Formula; Space group; Case; Method; Remark; Result
BaSrSn2Se3S; P21; (100) surface; DFT-r2SCAN; -; surface energy 0.20 J m-2
Fe₅O₄F₈; Cmmm, #65; -; r²SCAN+U; -; asymptotic Curie temperature -521 K
LaPtSb; P3m1, #156; -; DFT-r2SCAN; -; lowest optical-branch frequency at the BZ center (negative for an imaginary mode) 48.22 1/cm
Au2Al3Si5; P21/m; -; DFT-r2SCAN; -; formation energy -0.16 eV/atom
Ba4Pa3VO12; Im-3m; -; DFT-r2SCAN; -; N(EF) 0.65 per eV per atom
CaCu₂Si₂; I4/mmm, #139; valence-band holes; r²SCAN + SOC; The undoped crystal's own electrons and holes change the coefficient by 10 μV/K or more up to 10²¹ per cm³ at 300 K, up to 10²¹ at 600 K and up to 10²¹ at 900 K, and the second set's often at heavier doping and lower temperature too. Those values hang on the overlap, and on giving electrons and holes the same relaxation time. r2SCAN can close a real gap; "Seebeck coefficient S at T = 600 K and doping concentration 1e+18 cm⁻³ 3 μV K⁻¹; Seebeck coefficient S at T = 600 K and doping concentration 1e+19 cm⁻³ 3 μV K⁻¹; Seebeck coefficient S at T = 600 K and doping concentration 1e+20 cm⁻³ 3 μV K⁻¹; Seebeck coefficient S at T = 600 K and doping concentration 1e+21 cm⁻³ 2 μV K⁻¹"
Ruddlesden–Popper Sr₃Ti₂O₇; -; electrons as charge carriers; HSE06 + SOC; -; "(S²σ/τ)_max at T = 300 K 8.1 ×10¹⁰ W/(m K² s); (S²σ/τ)_max at T = 600 K 20 ×10¹⁰ W/(m K² s); (S²σ/τ)_max at T = 900 K 31 ×10¹⁰ W/(m K² s)"
Li₂Cu₅Si₄O₁₄; P-1, #2; -; DFT-r2SCAN; -; net magnetization 0.00 Bohr magnetons per atom
Zr₉Mo₄Pd; P6₃/mmc, #194; -; DFT-r2SCAN; -; "unscreened free-electron (Drude) plasma energy 2.12 eV; lowest plasmon energy ħω_pl 17.70 eV; Q_LSP (−ε′/ε″) at 633 nm 0.15; solar absorptance of an opaque sample 37 %; visible light transmittance of a 10 nm film 18 %; spectral width of the hyperbolic regime 0.00 eV"
K₄AsP₃H₄; P1, #1; -; DFT-PBEsol; -; formation energy -0.29 eV/atom
Ni₅Al₆; Immm, #71; -; PET-OMat-S (machine-learned potential); -; lowest optical-branch frequency at the BZ center (negative for an imaginary mode) 135.3 1/cm
LaCrPoO₆; P-31c, #163; -; DFT-r2SCAN; -; energy offset ΔE to the next same-spin valence band 0.00 eV